## orthorhombic CsHICl [Pbcm]
r2SCAN+rVV10 results
volume of the unit cell (Z = 4): 560.8 Å³

## trigonal ZrMoN2 [P3m1]
DFT-r2SCAN results
volume of the unit cell: 133.8 Å³
number of atoms in the cell: 12

## orthorhombic MgZn5S6 [Pmm2]
DFT-r2SCAN results
cell volume V (Z = 1): 240.8 Å³

## AlB2-type zirconium diboride
MACE-MPA-0 (machine-learned potential) results
conventional cell volume (3 atoms): 31.32 Å³